{"compound": "amorphous Si37Ti32Nb31 oxide", "method": "r2SCAN+rVV10", "remark": "a learned potential made the glass", "high-frequency dielectric constant": 3.69, "static permittivity εs": 13.8}
{"compound": "a-BiBaOx (Bi:Ba = 64:36)", "method": "r2SCAN+rVV10", "remark": "a learned potential made the glass", "high-frequency dielectric constant": 4.43, "static permittivity εs": 18.8}